| Formula | Space group | Method | Result |
|---|---|---|---|
| PtNbSe₄ | Cm | r2SCAN+rVV10 | convex hull distance ΔE_hull 105 meV/atom; cohesive energy (E_coh) 4.57 eV per atom; D(E_F) 0.63 per eV per atom; Sommerfeld parameter γ from the bare DOS at E_F 8.94 mJ/(mol K²); crystal density 7.47 g/cm³; spin-orbit-corrected formation energy per atom -0.615 eV per atom |
| Y₆TeS₁₂ | R3̄ | r2SCAN | convex hull distance ΔE_hull 85 meV/atom; cohesive energy (E_coh) 5.10 eV per atom; D(E_F) 0.15 per eV per atom; Sommerfeld parameter γ from the bare DOS at E_F 6.6 mJ/(mol K²); crystal density 3.82 g/cm³; spin-orbit-corrected formation energy per atom -1.814 eV per atom |
| PtVNb₂ | P4₂/mmc | r2SCAN | convex hull distance ΔE_hull 24 meV/atom; cohesive energy (E_coh) 6.25 eV per atom; D(E_F) 0.92 per eV per atom; Sommerfeld parameter γ from the bare DOS at E_F 8.72 mJ/(mol K²); crystal density 10.93 g/cm³; spin-orbit-corrected formation energy per atom -0.452 eV per atom |
| V4Ni2N | Fd-3m | r2SCAN | convex hull distance ΔE_hull 0.0 meV/atom; cohesive energy (E_coh) 5.30 eV per atom; D(E_F) 0.63 per eV per atom; Sommerfeld parameter γ from the bare DOS at E_F 10.36 mJ/(mol K²); crystal density 7.10 g/cm³ |